Simulation summary

| Formula | Symmetry | Functional | Result |
|---|---|---|---|
| Li4Sc3NpTe8 | R-3m, rhombohedral | r²SCAN+rVV10 | Sc 3d orbital occupancy per atom 1.6; centre of gravity of the occupied Sc 3d states with respect to the top of the valence band -2.74 eV; Np 6d orbital occupancy per atom 2.2; Np 5f orbital occupancy per atom 4.2; centre of gravity of the occupied Np 5f states with respect to the top of the valence band -0.92 eV; Te 5s orbital occupancy per atom 1.7 |
| Hf3GeCN | P-3m1, trigonal | DFT (r2SCAN) | Hf 5d orbital occupancy per atom 2.8; band center ε_5d − E_F of occupied Hf states -3.63 eV; Ge 4s orbital occupancy per atom 1.4; band center ε_4s − E_F of occupied Ge states -9.01 eV; Ge 4p orbital occupancy per atom 2.8; band center ε_4p − E_F of occupied Ge states -3.28 eV |
| Y(SH)S | P21/m, monoclinic | DFT (r2SCAN) | Y 4d orbital occupancy per atom 1.7; H 1s orbital occupancy per atom 0.5; centre of gravity of the occupied H 1s states with respect to the top of the valence band -5.08 eV; S 3p orbital occupancy per atom 4.7; centre of gravity of the occupied S 3p states with respect to the top of the valence band -2.05 eV |
| K3PmSm2O6 | C2/m, monoclinic | DFT (r2SCAN) | K 3p orbital occupancy per atom 6.0; centre of gravity of the occupied K 3p states with respect to the top of the valence band -12.18 eV; Pm 5d orbital occupancy per atom 1.3; centre of gravity of the occupied Pm 5d states with respect to the top of the valence band -1.49 eV; Sm 5d orbital occupancy per atom 1.3; centre of gravity of the occupied Sm 5d states with respect to the top of the valence band -1.48 eV |
| bismuth titanate (Bi4Ti3O12) | C2/m, monoclinic | DFT (r2SCAN) | O 2p orbital occupancy per atom 4.9; centre of gravity of the occupied O 2p states with respect to the top of the valence band -2.98 eV |
| LiLa4NiO8 | Cmmm, orthorhombic | r²SCAN+U | O 2p orbital occupancy per atom 4.9; centre of gravity of the occupied O 2p states with respect to the top of the valence band -1.91 eV |
| C13H13F3N2O4S | P-1, triclinic | r²SCAN+rVV10 | C 2p orbital occupancy per atom 2.7; centre of gravity of the occupied C 2p states with respect to the top of the valence band -4.62 eV; H 1s orbital occupancy per atom 0.7; centre of gravity of the occupied H 1s states with respect to the top of the valence band -5.09 eV; O 2p orbital occupancy per atom 4.8; centre of gravity of the occupied O 2p states with respect to the top of the valence band -2.65 eV |
| BaSr3Ag | Cm | DFT (r2SCAN) | Ba 5p orbital occupancy per atom 6.0; centre of gravity of the occupied Ba 5p states with respect to the top of the valence band -14.56 eV; Ag 4d orbital occupancy per atom 9.9; centre of gravity of the occupied Ag 4d states with respect to the top of the valence band -4.95 eV |
| GdPd2Ga | Pnma, orthorhombic | DFT (r2SCAN) | Ga 4s orbital occupancy per atom 1.2; band center ε_4s − E_F of occupied Ga states -6.91 eV; Ga 4p orbital occupancy per atom 2.3; band center ε_4p − E_F of occupied Ga states -2.87 eV |
| KCe(CO3)2 | C2/c, monoclinic | r²SCAN+U | K 3p orbital occupancy per atom 6.0; centre of gravity of the occupied K 3p states with respect to the top of the valence band -13.55 eV; Ce 5d orbital occupancy per atom 1.1; centre of gravity of the occupied Ce 5d states with respect to the top of the valence band -6.02 eV; Ce 4f orbital occupancy per atom 1.2; centre of gravity of the occupied Ce 4f states with respect to the top of the valence band -0.26 eV |
| Y2Rh3ZnGa4 | P-4m2, tetragonal | DFT (r2SCAN) | Y 4d orbital occupancy per atom 1.9; band center ε_4d − E_F of occupied Y states -2.57 eV; Rh 4d orbital occupancy per atom 8.4; band center ε_4d − E_F of occupied Rh states -2.57 eV; Zn 3d orbital occupancy per atom 9.9; band center ε_3d − E_F of occupied Zn states -7.57 eV |
| Sr4AsPCl2 | P2/m, monoclinic | r²SCAN+rVV10 | Cl 3p orbital occupancy per atom 5.8; centre of gravity of the occupied Cl 3p states with respect to the top of the valence band -5.08 eV |
| CaScNi2Ge2 | P-3m1, trigonal | DFT (r2SCAN) | Sc 3d orbital occupancy per atom 2.0; band center ε_3d − E_F of occupied Sc states -2.36 eV; Ni 3d orbital occupancy per atom 8.9; band center ε_3d − E_F of occupied Ni states -1.81 eV; Ge 4s orbital occupancy per atom 1.5; band center ε_4s − E_F of occupied Ge states -8.83 eV |
| ZrVO4 | I41/a, tetragonal | r²SCAN+U | Zr 4d orbital occupancy per atom 1.7; centre of gravity of the occupied Zr 4d states with respect to the top of the valence band -5.46 eV; V 3d orbital occupancy per atom 2.9; centre of gravity of the occupied V 3d states with respect to the top of the valence band -4.21 eV; O 2p orbital occupancy per atom 4.9; centre of gravity of the occupied O 2p states with respect to the top of the valence band -4.51 eV |
| Rb3CuO2 | P21/c | DFT (r2SCAN) | Rb 4p orbital occupancy per atom 5.9; centre of gravity of the occupied Rb 4p states with respect to the top of the valence band -11.59 eV; Cu 3d orbital occupancy per atom 9.5; centre of gravity of the occupied Cu 3d states with respect to the top of the valence band -1.72 eV; O 2p orbital occupancy per atom 5.3; centre of gravity of the occupied O 2p states with respect to the top of the valence band -2.11 eV |
| AgIn2Ga9 | P4/mmm, tetragonal | DFT (r2SCAN) | Ga 4s orbital occupancy per atom 1.2; band center ε_4s − E_F of occupied Ga states -5.60 eV; Ga 4p orbital occupancy per atom 1.9; band center ε_4p − E_F of occupied Ga states -4.06 eV |
| La2Pt4GaGe3 | P-4m2, tetragonal | DFT (r2SCAN) | Ge 4p orbital occupancy per atom 2.8; band center ε_4p − E_F of occupied Ge states -3.78 eV |
| KAg2RhCl6 | R-3, rhombohedral | r²SCAN+rVV10 | Cl 3p orbital occupancy per atom 5.5; centre of gravity of the occupied Cl 3p states with respect to the top of the valence band -2.97 eV |
| Rb2AgCoO4 | Amm2 | r²SCAN+U | Rb 4p orbital occupancy per atom 6.0; centre of gravity of the occupied Rb 4p states with respect to the top of the valence band -9.51 eV; Ag 4d orbital occupancy per atom 9.0; centre of gravity of the occupied Ag 4d states with respect to the top of the valence band -4.14 eV; Co 3d orbital occupancy per atom 7.0; centre of gravity of the occupied Co 3d states with respect to the top of the valence band -3.04 eV |
| C17H16N2O4S | P-1 | r²SCAN+rVV10 | C 2p orbital occupancy per atom 2.6; centre of gravity of the occupied C 2p states with respect to the top of the valence band -5.43 eV; H 1s orbital occupancy per atom 0.6; centre of gravity of the occupied H 1s states with respect to the top of the valence band -5.80 eV; O 2p orbital occupancy per atom 4.5; centre of gravity of the occupied O 2p states with respect to the top of the valence band -4.67 eV |
| Sr3Ga10TiO20 | C2/m, monoclinic | DFT (r2SCAN) | O 2p orbital occupancy per atom 5.0; centre of gravity of the occupied O 2p states with respect to the top of the valence band -2.06 eV |
| Y2ScZrAs4 | P2/m, monoclinic | DFT (r2SCAN) | Y 4d orbital occupancy per atom 2.0; Sc 3d orbital occupancy per atom 1.8; band center ε_3d − E_F of occupied Sc states -2.88 eV; Zr 4d orbital occupancy per atom 2.9; As 4s orbital occupancy per atom 1.5; band center ε_4s − E_F of occupied As states -11.23 eV |
| ScCoGa | P-62m | DFT (r2SCAN) | Ga 4p orbital occupancy per atom 2.5; band center ε_4p − E_F of occupied Ga states -2.76 eV |
| Rb2LiPuF6 | Fm-3m | r²SCAN+U | F 2p orbital occupancy per atom 5.6; centre of gravity of the occupied F 2p states with respect to the top of the valence band -5.04 eV |